First-principles data

With r²SCAN+rVV10 shifted to the HSE06 gap, we obtain for the cesium molybdenum phosphide Cs6MoP4 (P63mc) a calculated onset above band gap of 0.54 eV, an onset of direct absorption at 10 per μm of 1.88 eV, a direct absorption at 589 nm of 19 per μm and an efficiency of an ideal solar cell 0.5 μm thick by direct absorption of 18.8 %. With r²SCAN+rVV10 shifted to the HSE06 gap, we obtain for C8H20N14Ni (P-1) a calculated onset above band gap of 0.11 eV, an onset of direct absorption at 10 per μm of 3.30 eV, a direct absorption at 589 nm of 0.00 per μm and an efficiency of an ideal solar cell 0.5 μm thick by direct absorption of 8.4 %. Calculations on C11H12Br2N2Pd (P-1) with r²SCAN+rVV10 shifted to the HSE06 gap yield a calculated onset above band gap of 0.32 eV, an onset of direct absorption at 10 per μm of 3.71 eV, a direct absorption at 589 nm of 0.00 per μm and an efficiency of an ideal solar cell 0.5 μm thick by direct absorption of 10.4 %. With r²SCAN+rVV10 shifted to the HSE06 gap, we obtain for Bi2S2Se (R-3m) a calculated onset above band gap of 0.49 eV, an onset of direct absorption at 10 per μm of 2.23 eV, a direct absorption at 589 nm of 7.2 per μm and an efficiency of an ideal solar cell 0.5 μm thick by direct absorption of 22.1 %. With r²SCAN+rVV10 shifted to the HSE06 gap, we obtain for MoSe2Te4W2 (P3m1) a calculated onset above band gap of 0.71 eV, an onset of direct absorption at 10 per μm of 1.74 eV, a direct absorption at 589 nm of 29 per μm and an efficiency of an ideal solar cell 0.5 μm thick by direct absorption of 13.0 %. Calculations on Rb2CuNiCl6 (I4/mmm) with r²SCAN+U shifted to the HSE06 gap yield a calculated onset above band gap of 0.28 eV, an onset of direct absorption at 10 per μm of 2.69 eV, a direct absorption at 589 nm of 0.00 per μm and an efficiency of an ideal solar cell 0.5 μm thick by direct absorption of 8.9 %. Calculations on the rubidium bismuth zinc sulfide RbBiZnS3 (P21/m) with r²SCAN shifted to the HSE06 gap with spin–orbit coupling yield a calculated onset above band gap of 0.16 eV, an onset of direct absorption at 10 per μm of 2.45 eV, a direct absorption at 589 nm of 0.00 per μm and an efficiency of an ideal solar cell 0.5 μm thick by direct absorption of 15.7 %. With r²SCAN+U shifted to the HSE06 gap, we obtain for FMnO4S (C2/c) a calculated onset above band gap of 0.92 eV, an onset of direct absorption at 10 per μm of 3.06 eV, a direct absorption at 589 nm of 0.028 per μm and an efficiency of an ideal solar cell 0.5 μm thick by direct absorption of 6.2 %. With r²SCAN+rVV10 shifted to the HSE06 gap, we obtain for the potassium calcium hafnium selenide K2CaHfSe4 (P2/m) a calculated onset above band gap of 0.23 eV, an onset of direct absorption at 10 per μm of 3.24 eV, a direct absorption at 589 nm of 1.9 per μm and an efficiency of an ideal solar cell 0.5 μm thick by direct absorption of 19.9 %. With r²SCAN+U shifted to the HSE06 gap, we obtain for the rubidium manganese chromium oxide RbMnCr2O8 (P-1) a calculated onset above band gap of 0.08 eV, an onset of direct absorption at 10 per μm of 2.73 eV, a direct absorption at 589 nm of 0.00 per μm and an efficiency of an ideal solar cell 0.5 μm thick by direct absorption of 4.7 %. Calculations on the potassium bismuth selenide K2Bi8Se13 (C2/m) with r²SCAN+rVV10 shifted to the HSE06 gap yield a calculated onset above band gap of 0.36 eV, an onset of direct absorption at 10 per μm of 2.15 eV, a direct absorption at 589 nm of 8.6 per μm and an efficiency of an ideal solar cell 0.5 μm thick by direct absorption of 23.0 %. Calculations on Rb3TlV2Cl9 (C2/m) with r²SCAN+U+rVV10 shifted to the HSE06 gap yield a calculated onset above band gap of 0.02 eV, an onset of direct absorption at 10 per μm of 0.61 eV and a direct absorption at 589 nm of 0.16 per μm.